Computed values

Task: estimate the r²SCAN result for FeB-type manganese monoboride in Pnma, orthorhombic.
Answer: shear modulus 194.4 GPa and elastic modulus (E) 471 GPa

Q: What does r2SCAN+U give for Be<sub>4</sub>O<sub>5</sub>V in P3m1, trigonal?
A: The shear modulus is 137 GPa and the elastic modulus (E) is 335 GPa.

Q: What does r2SCAN+rVV10 give for As<sub>2</sub>CaMgSn in Cmc2<sub>1</sub>, orthorhombic?
A: The shear modulus is 24.8 GPa, the elastic modulus (E) is 62.7 GPa, the Poisson ratio is 0.26, the ρ is 4.29 g cm⁻³, the modulus of hydrostatic compression is 43.9 GPa and the A<sub>U</sub> is 0.53.

Q: What does r²SCAN give for Ag<sub>3</sub>CaO<sub>13</sub>P<sub>3</sub> in P2<sub>1</sub>/m, monoclinic?
A: The shear modulus is 24.1 GPa, the elastic modulus (E) is 65.3 GPa, the Poisson ratio is 0.35, the ρ is 4.32 g cm⁻³, the modulus of hydrostatic compression is 63.0 GPa and the A<sub>U</sub> is 1.9.

Task: estimate the r2SCAN+rVV10 result for AgAl<sub>4</sub>InSe<sub>8</sub> in C2, monoclinic.
Answer: shear modulus 20.8 GPa, elastic modulus (E) 53.3 GPa, Poisson ratio 0.28, ρ 4.52 g cm⁻³, modulus of hydrostatic compression 41.0 GPa and A<sub>U</sub> 1.1

Q: What does r²SCAN give for AsCV<sub>3</sub> in Cmcm, orthorhombic?
A: The shear modulus is 85.6 GPa, the elastic modulus (E) is 225 GPa, the Poisson ratio is 0.31, the ρ is 6.65 g cm⁻³, the modulus of hydrostatic compression is 195 GPa and the A<sub>U</sub> is 1.3.

As measured, ZrMo2O8 (monoclinic, C2/c) has a density of 4.771 g/cm³ (powder, X-ray density, X-ray diffraction). As measured, ZrMo2O8 (α, P-31c) has a bulk modulus of 17 GPa.
Task: estimate the r²SCAN result for zirconium molybdate in Pmn2<sub>1</sub>, orthorhombic.
Answer: shear modulus 26.2 GPa, elastic modulus (E) 68.3 GPa, Poisson ratio 0.31, ρ 3.42 g cm⁻³, modulus of hydrostatic compression 56.3 GPa and A<sub>U</sub> 0.88

Q: What does r²SCAN give for IrSi<sub>3</sub>Sr in I4mm, tetragonal?
A: The shear modulus is 57.1 GPa, the elastic modulus (E) is 147 GPa, the Poisson ratio is 0.28, the ρ is 6.63 g cm⁻³, the modulus of hydrostatic compression is 112 GPa and the A<sub>U</sub> is 0.08.